r²SCAN gives LaAlGeO5 (space group C2/c) a volume of the conventional unit cell (32 atoms) of 383.1 Å³ and a volume per atom of 11.97 Å³.